Calculated properties

Task: estimate the revTPSS result for NaCl-type lanthanum monosulfide.
Answer: cell volume V (8 atoms) 201.5 Å³